DFT results

GGA-PBEsol gives Ti<sub>3</sub>Ge [P6<sub>3</sub>/mmc] a net magnetic moment μ of 0.00 μB/atom. GGA-PBEsol predicts that FeCo3Pt3 [R3m] has a net magnetic moment μ of 1.26 μB/atom. r2SCAN+rVV10 gives BaCuPuTe<sub>3</sub> [Cmcm] a net magnetic moment μ of 0.00 μB/atom. r2SCAN+D4 gives Ra<sub>5</sub>Hg<sub>4</sub>As<sub>2</sub> [P-3m1] a net magnetic moment μ of 0.00 μB/atom. BLYP+SOC predicts that AlB2-type CrB<sub>2</sub> [P6/mmm] has a net magnetic moment μ of 0.27 μB/atom. rev-vdW-DF2 gives Cs<sub>2</sub>Li<sub>2</sub>As [I4/mmm] a net magnetic moment μ of 0.00 μB/atom. r2SCAN+rVV10 predicts that PbAl<sub>2</sub>P<sub>2</sub>Te<sub>2</sub>S<sub>8</sub> [P1] has a net magnetic moment μ of 0.00 μB/atom. r2SCAN+U+rVV10 gives RbLiFe<sub>2</sub>Cl<sub>8</sub> [C2/m] a net magnetic moment μ of 0.00 μB/atom.